DFT results

Calculations on K3NaOs2O9 (space group P63/mmc, #194) with r2SCAN meta-GGA yield an avg. Bader charge (K) of 0.89 e, an avg. Bader charge (Na) of 0.89 e, an avg. Bader charge (Os) of 2.70 e and an avg. Bader charge (O) of -0.99 e.
With r2SCAN+rVV10, we obtain for TlAgS3 (space group Pnma) an avg. Bader charge (Tl) of 0.63 e, an avg. Bader charge (Ag) of 0.34 e and an avg. Bader charge (S) of -0.32 e.